Q: What does DFT-PBE give for HoSbTe in P4/nmm?
A: The unit cell volume (Z = 2) is 168.4 Å³.